{"formula": "C12H2AgBr2N4", "sg": "P-1", "case": "hole transport", "xc": "r2SCAN+SOC", "remark": "The undoped crystal's own electrons and holes change the coefficient by 10 μV/K or more up to 10¹⁸ per cm³ at 300 K, up to 10²⁰ at 600 K and up to 10²⁰ at 900 K, and the second set's often at heavier doping and lower temperature too. Those values hang on the gap, and on giving electrons and holes the same relaxation time. r2SCAN usually makes a gap too narrow. HSE06 gives these bands a gap of 0.55 eV", "highest power factor over relaxation time (300 K) [×10¹⁰ W/(m K² s)]": 11, "highest power factor over relaxation time (600 K) [×10¹⁰ W/(m K² s)]": 12, "highest power factor over relaxation time (900 K) [×10¹⁰ W/(m K² s)]": 8.2}